rhombohedral Sn2Sb2Te5 (R3m, No. 160) by DFT-LDA -> unit-cell volume (hexagonal axes, Z = 3) 854.9 Å³
orthorhombic Y2InSe (Cmcm, No. 63) by r2SCAN+rVV10 -> unit-cell volume (Z = 4) 412.6 Å³
rhombohedral MnCrF6 (R-3, No. 148) by PET-OMat-S (machine-learned potential) -> unit-cell volume (hexagonal axes) 312.2 Å³, number of atoms in the cell 24
monoclinic C12H14O2S (P2_1, No. 4) by r2SCAN+rVV10 -> unit-cell volume (58 atoms) 508.7 Å³
tetragonal TiIrPtAl (I-4m2, No. 119) by r2SCAN meta-GGA -> unit-cell volume 116.4 Å³, number of formula units Z 2
Y3C (Immm) by optB86b-vdW -> unit-cell volume 199.0 Å³, number of formula units Z 2
tetragonal CsSrMgF5 (P4/nmm, No. 129) by r2SCAN+rVV10 -> unit-cell volume (16 atoms) 241.1 Å³
La3GeTe2 (P-3m1) by r2SCAN+D4 -> unit-cell volume (Z = 2) 397.7 Å³
tetragonal SrLa3 (P4/mmm, No. 123) by r2SCAN meta-GGA -> unit-cell volume (Z = 1) 164.4 Å³
monoclinic LaBiO4 (P2/c, No. 13) by HSE06+D3 -> unit-cell volume 172.0 Å³, number of formula units Z 2
monoclinic K2CuIn3Se6 (C2/c, No. 15) by RPBE (remark: it relaxed far from the starting structure) -> unit-cell volume 3128 Å³, number of formula units Z 8
tetragonal FeAu2Ni (P4/mmm, No. 123) by EAM (force field) -> unit-cell volume (Z = 1) 56.39 Å³
ThNF (P4/nmm) by r2SCAN meta-GGA -> unit-cell volume 98.16 Å³, number of atoms in the cell 6
hexagonal Ni2Ge (dinickel germanide) (P6_3/mmc, No. 194) by DFT-LDA -> unit-cell volume 66.18 Å³, number of formula units Z 2, volume per atom 11.03 Å³
orthorhombic SrZnGa2 (Pnma, No. 62) by r2SCAN meta-GGA -> unit-cell volume (Z = 8) 714.2 Å³
orthorhombic IrGe2 (Pnnm, No. 58) by GAM -> unit-cell volume 107.2 Å³, number of atoms in the cell 6
rhombohedral CsCaI3 (cesium calcium iodide) (R-3c, No. 167) by PET-OMat-S (machine-learned potential) -> unit-cell volume (hexagonal axes) 1430 Å³, number of formula units Z 6
GaSb (gallium antimonide) by DFT (PBE) -> unit-cell volume 240.1 Å³, number of formula units Z 4
Nb4Ru5Co (C2/m) by DFT (PBEsol) -> unit-cell volume (Z = 2) 295.4 Å³
trigonal Zr2TaSi9C12 (P31m, No. 157) by GFN1-xTB (tight binding) -> unit-cell volume (24 atoms) 296.5 Å³
Hf5Se7Te3 (P3m1) by PBE+D3(BJ) -> unit-cell volume (15 atoms) 382.4 Å³
orthorhombic Mg2CdTe3 (Cmc2_1, No. 36) by DFT (PBEsol) -> unit-cell volume 807.4 Å³, number of formula units Z 4
cubic Hg3O2Cl2 (I2_13, No. 199) by r2SCAN meta-GGA -> unit-cell volume 657.7 Å³, number of formula units Z 4
triclinic AlH3TeO6 (P1, No. 1) by r2SCAN+rVV10 -> unit-cell volume (11 atoms) 104.3 Å³